Computed values

amorphous As37Se46Te17 / r2SCAN+rVV10 (remark: a learned potential made the glass) / electronic dielectric constant 9.98 / ε(0) 15.8
amorphous Se68Ge16As9Si7 / r2SCAN+rVV10 (remark: a learned potential made the glass) / electronic dielectric constant 6.02 / ε(0) 7.84
amorphous TiO2-HfO2-Y2O3 (molar ratio 50:36.4:13.6) / r2SCAN+rVV10 (remark: a learned potential made the glass) / electronic dielectric constant 4.67 / ε(0) 22.2
amorphous HfO2-La2O3-Al2O3 (molar ratio 71.8:14.7:13.5) / r2SCAN+rVV10 (remark: a learned potential made the glass) / electronic dielectric constant 4.06 / ε(0) 18.9